First-principles data

Cs4NaCd3F12 (Im-3m) by r2SCAN meta-GGA -> Cd-4d N(EF) per eV per Cd atom 0.45, F-2p N(EF) per eV per F atom 0.43
IrCo₃ (P6₃/mmc) by r2SCAN meta-GGA -> volume scaling exponent of the magnetic moment 0.67, K 245 GPa
CoFeSi (Pnma) by GGA-PBEsol -> bulk modulus K 240 GPa
CdZn4O5 (Immm), +3% uniaxial strain along [010] by SevenNet-l3i5 (machine-learned potential) -> elastic strain energy 3.089 meV per atom, axial stress under uniaxial loading (tensile positive) 2.907 GPa
CrTiZr₂S₈ (P-3m1) by HSE06 hybrid DFT -> net spin moment 0.18 μ_B/atom
VBeCs₂S₄ (Fddd) by r²SCAN+rVV10 -> cesium 5p occupation number per atom 6.0, EF-referenced center of mass of the occupied Cs 5p partial DOS -9.13 eV, vanadium 3d occupation number per atom 3.7, EF-referenced center of mass of the occupied V 3d partial DOS -3.19 eV, sulfur 3p occupation number per atom 4.7, EF-referenced center of mass of the occupied S 3p partial DOS -3.39 eV
In₂Rh₃Ti (P4/mmm), Ta-on-Ti substitution (Ta(Ti)), site fraction 1/4 by PBEsol+DMFT -> largest local d moment surviving at long times in the paramagnet 0.106 Bohr magnetons, largest instantaneous d-electron local moment 1.521 Bohr magnetons
Na2HfTe2S (C2/m) by r²SCAN+rVV10 -> shortest Hf–S bond length 2.53 Å, shortest Hf–Te bond length 2.89 Å, shortest Na–S bond length 2.97 Å, shortest Na–Te bond length 3.06 Å
C₁₂H₁₂CdCl₂N₂O₂ (P-1), C vacancy (V(C)), 2i site at (0.41, 0.83, 0.52) by r²SCAN+rVV10 with HSE06 band edges -> number of unpaired electrons per defect of charge +1 1, number of unpaired electrons per defect of charge 0 0.00
InLaSrO₄ (Pca2₁), Sr vacancy (V(Sr)) by r²SCAN with HSE06 band edges -> number of unpaired electrons per defect of charge -1 1, number of unpaired electrons per defect of charge -2 0.00
LuZrTi2P2 (I4mm) by HSE06 hybrid DFT -> density of electronic states g(E) within roughly 0.2 eV on either side of the Fermi level 0.476 states/eV per atom
RbScO2 (R-3m) by HSE06 hybrid DFT -> computed E_gap 4.92 eV
La4FeZn3 (P4/mmm) by r2SCAN meta-GGA -> ⟨V_Bader⟩(La) 25.5 Å³, ⟨V_Bader⟩(Fe) 26.1 Å³, ⟨V_Bader⟩(Zn) 26.9 Å³
RbMnP3O9 (Pnma) by r²SCAN+U -> crystal density 2.94 g cm⁻³
AlTc₇ (P-6m2), non-spin-polarized by r2SCAN meta-GGA -> crystal density 10.43 g cm⁻³, atomisation energy per atom 6.00 eV per atom, N(EF) 0.728 per eV per atom
LiC₅H₃O₄N₂·H₂O (P1) by r²SCAN+rVV10 -> conduction-band effective mass 3.00 m0
Al₃OsNb₂ (P6₃/mmc) by DFT-LDA -> V/N 15.0 Å³ per atom
Ti₂RbBr₉ (P2/c), Nb-on-Ti substitution (Nb(Ti)) by HSE06 hybrid DFT -> charge-state transition level (+/0) referenced to the VBM 1.51 eV, charge-state transition level (+/0) under the CBM 1.19 eV, charge-state transition level (0/-) referenced to the VBM 2.52 eV
ZnRuMnNb (F-43m) by r2SCAN meta-GGA -> ⟨V_Bader⟩(Nb) 14.2 Å³, ⟨V_Bader⟩(Mn) 12.5 Å³, ⟨V_Bader⟩(Ru) 18.9 Å³, ⟨V_Bader⟩(Zn) 12.8 Å³
ordered CdSiAs₀.₅Sb₁.₅ (C2) by evGW0@r²SCAN -> computed E_gap 0.87 eV
cubic HfO₂(110) on a SiSe₂(010) substrate by r²SCAN+rVV10 -> work of separation (WoS) 0.36 J m-2, minimum distance across the interface d_min 2.83 Å, interfacial dipole energy 0.48 eV
MnBa₃Sb₂O₉ (C2/c) by r²SCAN+U shifted to the HSE06 gap -> refractive index for 589 nm light polarised parallel to the b-axis 2.00, n(589 nm) at 8° from the a axis 2.00, index of refraction at 589 nm almost perpendicular to the ab-plane 2.01
Ba₂HBr₂F (P-4m2) by r²SCAN+rVV10 -> avg. on-site spring constant k of Ba 88 N/m, avg. on-site spring constant k of H 39 N/m, avg. on-site spring constant k of Br 45 N/m, avg. on-site spring constant k of F 58 N/m
C₁₆H₁₀N₄O₈Zn₂ (P2₁/c) by r²SCAN+rVV10 -> nitrogen 2p occupation number per atom 3.7, nitrogen 2p band centre (filled states only, valence band top at zero) -6.05 eV, hydrogen 1s occupation number per atom 0.6, hydrogen 1s band centre (filled states only, valence band top at zero) -7.31 eV
TiRb₂I₄F₂ (C2/m) by r²SCAN+rVV10 -> fluorine 2p occupation number per atom 5.5, fluorine 2p band centre (filled states only, valence band top at zero) -4.85 eV
CuBaP (P6₃/mmc) by r2SCAN meta-GGA -> abs. cross section per particle volume (small sphere in water, 400–700 nm) 12 μm²/μm³, abs. cross section per particle volume (small sphere in water, 700–1350 nm) 1.4 μm²/μm³
CoLaCa (Cmcm) by r2SCAN meta-GGA -> average QTAIM charge of Ca 0.20 e, average QTAIM charge of La 0.97 e, average QTAIM charge of Co -1.17 e
ordered MgTe₀.₅Se₀.₅ (P3m1), hole-type charge carriers by r²SCAN+SOC -> peak τ-scaled power factor σS²/τ at 300 K 6.3 ×10¹⁰ W/(m K² s), peak τ-scaled power factor σS²/τ at 600 K 12 ×10¹⁰ W/(m K² s), peak τ-scaled power factor σS²/τ at 900 K 18 ×10¹⁰ W/(m K² s)
SrCrF4 (I4/mcm), at 300 K by r²SCAN+U -> cubic anharmonic force as a percentage of the harmonic force at classical thermal displacements 22, four-phonon scattering as a percentage of all scattering of heat-carrying phonons 14, Wigner coherence term as a percentage of total κL 8
GaSrGeH (P3m1), hole-type charge carriers by r²SCAN+SOC (remark: The undoped crystal's own electrons and holes change the coefficient by 10 μV/K or more up to 10¹⁸ per cm³ at 900 K, and the second set's often at heavier doping and lower temperature too. Those values hang on the gap, and on giving electrons and holes the same relaxation time. r2SCAN usually makes a gap too narrow. HSE06 gives these bands a gap of 0.97 eV) -> thermoelectric power at 300 K and a carrier density of 1e+18 cm⁻³ 408 uV/K, thermoelectric power at 300 K and a carrier density of 1e+19 cm⁻³ 222 uV/K, thermoelectric power at 300 K and a carrier density of 1e+20 cm⁻³ 87 uV/K, thermoelectric power at 300 K and a carrier density of 1e+21 cm⁻³ 32 uV/K
ZnRb₃F₆ (P-1) by HSE06 hybrid DFT (remark: doubtful: this method may have relaxed the cell to another structure than the given one) -> lowest ω_opt(Γ) (< 0 if imaginary) 40.94 cm⁻¹
NiFe₇ (Cmmm) by r2SCAN meta-GGA -> net spin moment 2.34 μ_B/atom